DFT results

Within r²SCAN, La2MnO2Se2 (No. 36) is found to have a unit cell volume of 1164 Å³, a number of atoms in the cell of 56 and a volume per atom of 20.79 Å³.